Calculated properties

* beta-SbO2 in C2/c: r2SCAN+rVV10 volume of the conventional unit cell 303.9 Å³, number of atoms in the cell 24
* Rh2MnSe6 in P-1, #2: GGA-PBEsol volume of the conventional unit cell (9 atoms) 164.3 Å³
* TaNiAl2 in I-4m2, #119: PET-OMat-S (machine-learned potential) volume of the conventional unit cell (Z = 2) 117.9 Å³
* YScN2 in P4/mmm, #123: r²SCAN conventional cell volume 52.68 Å³, number of formula units Z 1